First-principles data

Within r2SCAN shifted to the HSE06 gap, HoLi2SbS4 (P2/m) is found to have a static refractive index n(0) of 2.79, an electronic dielectric constant of 7.78, a real refractive index (589 nm) of 3.10, a birefringence in the long-wavelength limit of 0.196, an optical anisotropy Δn (589 nm) of 0.297 and a photon energy hν at the 1 per micron onset of direct absorption of 2.50 eV.

Within r²SCAN, Sc5Ge2Bi (I4/mcm) is found to have a n(Bi 6s) per atom summed over filled states of 1.6, a Bi 6s-band center vs. EF (occupied states) of -11.73 eV, a n(Bi 6p) per atom summed over filled states of 4.0 and a Bi 6p-band center vs. EF (occupied states) of -3.32 eV.

Ag2SO3 (P21/c) was studied in r²SCAN, where its Ag phonon band center equals 86 1/cm, its S phonon band center equals 516 1/cm and its O phonon band center equals 439 1/cm.

PbKAs (P63mc) was studied in r2SCAN+rVV10, where its enthalpy of formation equals -0.46 eV atom⁻¹.

CaMg3Rh4 (P4/mmm) was studied in r²SCAN, where its enthalpy of formation equals -0.37 eV atom⁻¹.

Within r2SCAN+U, Cu2Rb3F7 (I4/mmm) is found to have a calculated band gap Eg of 1.92 eV.

langbeinite-type Mo3Ni2Cs2O12 was studied in r2SCAN+U, where its second-order elastic constant C11 equals 99.1 GPa, its second-order elastic constant C12 equals 25.2 GPa and its second-order elastic constant C44 equals 29.3 GPa.

Within r2SCAN+rVV10, PbSHBr (C2/m) is found to have a calculated band gap Eg of 2.43 eV.

Within HSE06, the (100) facet of ordered Mg0.5Zn0.5S (Pnma) (d_slab = 9.4 Å) is found to have a CBM depth below vacuum of 2.98 eV.

Within r²SCAN, YFe3IrAs12 (R-3) is found to have a calculated band gap Eg of 0.31 eV.

Within r2SCAN with spin–orbit coupling, K3PS3 (P213) is found to have a magnitude of the valence-band spin splitting of 5 meV and a conduction-band spin splitting of 1 meV.

The (0001) facet of Mo2BaK2O8 (R-3m) was studied in r2SCAN+rVV10, where its γ_surf equals 0.43 J/m^2.

Within PBEsol+DMFT at 600 K with a fixed double counting, Pd6S (P-31c) is found to have a magnetic-ion contribution to the states at the poorer edge of the DMFT gap (0 if there is no gap or a wide band sets it) of 0.00 %.

MgCdS2 (R3m) (+0.75% biaxial strain in the (0001) plane) was studied in HSE06, where its calculated band gap Eg equals 2.96 eV.

AmCsPS4 (P21/m) was studied in r2SCAN+rVV10, where its calculated minimum direct band gap equals 0.45 eV and its calculated Eg^SOC equals 0.07 eV.

Within r²SCAN, Fe10ZrB3 (Fm-3m) is found to have an enthalpy of formation of -0.13 eV atom⁻¹.

Within r2SCAN+rVV10, the (111) facet of rock-salt PbSe (terminated by half a layer of Pb, with Se beneath, from the bulk band edges) is found to have a CBM depth below vacuum of 3.43 eV. Experimentally, PbSe (Fm-3m) has a surface electron affinity of 4.2 eV.

I4/mmm Ba4As2O(001) on F-43m SiC(110) was studied in r2SCAN+rVV10, where its work of separation (WoS) equals 1.10 J/m^2, its minimum interfacial distance equals 2.45 angstrom and its potential step due to the interface dipole equals -2.44 eV.

Within r2SCAN+rVV10, orthorhombic CaCl2 (Pnnm) (at 300 K) is found to have a lattice thermal conductivity of 2.5 W/(m K), an isotope-pure lattice thermal conductivity (LTC) of 2.6 W/(m K), a lattice thermal conductivity at a grain size of 100 nm of 2.2 W/(m K), a phononic thermal diffusivity of 1.8 mm²/s, a constant-volume volumetric heat capacity ρc_v of 1.43 MJ/(m³ K) and a heat-capacity-weighted phonon–phonon linewidth in per cent of frequency of 3.2. Experimentally, it has a thermal conductivity of 0.04 W/(cm K).

Bi2Al3AgSe2 (P-4m2) was studied in LDA, where its volume equals 27.1 Å^3/atom.

ScTlS2 (R-3m) was studied in r2SCAN+rVV10, where its enthalpy of formation equals -1.60 eV atom⁻¹.

ZnGa2Te2Se2 (C2) was studied in r2SCAN+rVV10, where its centre of gravity of the occupied Te 5s states with respect to the top of the valence band equals -10.93 eV, its n(Te 5p) per atom summed over filled states equals 4.4, its centre of gravity of the occupied Te 5p states with respect to the top of the valence band equals -2.42 eV, its n(Se 4p) per atom summed over filled states equals 4.6 and its centre of gravity of the occupied Se 4p states with respect to the top of the valence band equals -2.93 eV.

Within r2SCAN+U+rVV10, MoH2Br6 (P-1) is found to have an effective mass of holes in the a direction of 0.89 m₀ and an effective mass of holes at 7° to the ac-plane normal of 1.3 m₀.

Within r2SCAN+rVV10 with HSE06 band edges, a hydrogen interstitial defect (H_i) in ordered MgTe0.75S0.25 (Pmn21) (defect formation energy minimized over growth conditions) is found to have an E_form at the VBM (q = +1) of 0.61 eV and an E_form at the VBM (q = -1) of 3.47 eV.

Within r2SCAN+rVV10 with HSE06 band edges, B6O(01-12) (R-3m)/HfS3(001) (P21/m) is found to have a valence band offset (film relative to the substrate) of 0.0179 eV and a conduction band offset (film relative to the substrate) of 0.884 eV.

C7H11KO9S (P-1) was studied in r2SCAN with spin–orbit coupling, where its magnitude of the valence-band spin splitting equals 0.00 meV, its valence-band spin-splitting coefficient α equals 0.00 eV Å, its conduction-band spin splitting equals 0.00 meV and its conduction-band spin-splitting coefficient α equals 0.00 eV Å.

HfIn3Y3Se8 (R-3m) was studied in r2SCAN with spin–orbit coupling (remark: The undoped crystal's own electrons and holes change the coefficient by 10 μV/K or more up to 10¹⁸ per cm³ at 600 K and up to 10¹⁹ at 900 K, and the second set's often at heavier doping and lower temperature too. Those values hang on the gap, and on giving electrons and holes the same relaxation time. r2SCAN usually makes a gap too narrow. HSE06 gives these bands a gap of 0.60 eV), where its σaa/τ at zero doping and T = 300 K equals 0.0024 ×10¹⁸ per Ω m s, its σaa/τ at zero doping and T = 600 K equals 0.15 ×10¹⁸ per Ω m s, its σaa/τ at zero doping and T = 900 K equals 0.71 ×10¹⁸ per Ω m s, its relaxation-time-normalized electrical conductivity of the undoped crystal parallel to the c axis at 300 K equals 0.0039 ×10¹⁸ per Ω m s, its relaxation-time-normalized electrical conductivity of the undoped crystal parallel to the c axis at 600 K equals 0.24 ×10¹⁸ per Ω m s and its relaxation-time-normalized electrical conductivity of the undoped crystal parallel to the c axis at 900 K equals 1.1 ×10¹⁸ per Ω m s.

C on B's site next to C on B's site in h-BN (P63/mmc) was studied in HSE06, where its net magnetic moment of the defect with charge +2 equals 0 μB, its net magnetic moment of the defect with charge +1 equals 1 μB, its net magnetic moment of the defect with charge 0 equals 0 μB and its net magnetic moment of the defect with charge -1 equals 1 μB.

Within r²SCAN, GaInTi4N2 (P-6m2) is found to have an electric field gradient Vzz at In of -21.4 ×10²¹ V/m², an asymmetry parameter η of the In EFG tensor of 0.00, a magnitude of the In quadrupole coupling constant of 400 MHz, a position of the highest-frequency peak in the indium NQR spectrum of 66.6 MHz, an electric field gradient Vzz at Ga of -14.9 ×10²¹ V/m² and an asymmetry parameter η of the Ga EFG tensor of 0.00.

Within r2SCAN+rVV10, I4/mcm Ta2Si(112) on Pnma Ca2Ge(100) is found to have a minimum interfacial distance of 2.63 angstrom and a potential step due to the interface dipole of 1.68 eV.

spinel Cr2HgSe4 was studied in vdW-DF-cx, where its enthalpy of formation equals -0.41 eV atom⁻¹.

The (11-20) surface of Ba3W2O9 (R-3c) (ending in Ba3O2 over O) was studied in r²SCAN, where its surface relaxation Δz of the outer O atoms (relative to the slab center, outward positive) equals -0.04 angstrom.